DFT results

Task: estimate the SCAN result for ordered CdTe0.25Se0.75 in #221 (remark: doubtful: it includes the strain energy of another functional's geometry).
Answer: enthalpy of formation -0.49 eV/atom

Q: What does DFT (LDA) give for Pt6CdAl in #123 (remark: doubtful: it includes the strain energy of another functional's geometry)?
A: The enthalpy of formation is -0.43 eV/atom.

Task: estimate the DFT-r2SCAN result for Na8As2S in #12.
Answer: enthalpy of formation -0.71 eV/atom

Q: What does DFT-HSE06 give for FeMoO4 (iron(II) molybdate) in #109?
A: The enthalpy of formation is -1.79 eV/atom.
In experiments on FeMoO4 (monoclinic, C2/m), the formation enthalpy is -1060.2 kJ/mol (298 K).

Task: estimate the DFT-r2SCAN result for Nb2VO3 in P4/mmm.
Answer: enthalpy of formation -2.19 eV/atom

Q: What does r2SCAN+rVV10 give for Hf2ZrS3Te3 in #156?
A: The enthalpy of formation is -1.41 eV/atom.

Task: estimate the r2SCAN+rVV10 result for Ga3AlPBi3 in #25 (remark: doubtful: it includes the strain energy of another functional's geometry).
Answer: enthalpy of formation -0.08 eV/atom

Task: estimate the optB88-vdW result for LiScI4 in #10.
Answer: enthalpy of formation -1.70 eV/atom

Q: What does DFT-r2SCAN give for Hf3TaNi2 in #227?
A: The enthalpy of formation is -0.25 eV/atom.

Q: What does r2SCAN+U+rVV10 give for CsCuCoBr5 in P-1?
A: The enthalpy of formation is -0.91 eV/atom.

Q: What does OFR2 give for Hf4Pt4TlInSb2 in #82?
A: The enthalpy of formation is -0.91 eV/atom.

Q: What does DFT (LDA) give for Mg2CdZnSe4 in #115?
A: The enthalpy of formation is -0.87 eV/atom.